Calculations on Ca2Cu6P5 (space group I4/mmm) with r²SCAN+D3(BJ) yield a density of states within about 0.4 eV of the Fermi energy of 0.191 states/eV per atom. With GFN1-xTB (tight binding), we obtain for rhombohedral Si9C7 (space group R3m, #160) (at 0.5 GPa) a density of states within about 0.4 eV of the Fermi energy of 0.195 states/eV per atom. Calculations on Zn substituting for Ge in Cu2GeTe3 (space group Cm) (1 in 5) with SOGGA yield a density of states within about 0.4 eV of the Fermi energy of 0.302 states/eV per atom. With r²SCAN+rVV10+SOC, we obtain for monoclinic HfZr5Al3N3 (space group Cm, #8) a density of states within about 0.4 eV of the Fermi energy of 0.374 states/eV per atom. With optB88-vdW, we obtain for SnPtSe4 (space group P-3m1) a density of states within about 0.4 eV of the Fermi energy of 0.194 states/eV per atom. Calculations on monoclinic Co4Pt5Cu (space group Cm, #8) with DFT-PBEsol yield a density of states within about 0.4 eV of the Fermi energy of 1.079 states/eV per atom, a spin polarization near EF of -46.09 % and a largest on-site spin moment of 1.940 μ_B. Calculations on Sn2Sb3O10 (space group C2/m) with DFT-PBEsol (remark: doubtful: the average over energy may be far from the value at the Fermi level itself, and can even change the other way) yield a density of states within about 0.4 eV of the Fermi energy of 0.193 states/eV per atom. With DFT (r2SCAN), we obtain for tetragonal Nb5VIn2 (space group I4/mmm, #139) a density of states within about 0.4 eV of the Fermi energy of 0.610 states/eV per atom, a maximum phonon frequency at Γ (simulation cell) of 245.6 cm^-1 and a formation energy referenced to the P4/mmm phases of Nb3In and V3In of 29.23 meV per atom.